Simulation summary

With r2SCAN+U, we obtain for monoclinic CuF$_{2}$ (space group C2/m, monoclinic) a nearest neighbours (Cu–F) of 1.91 Å.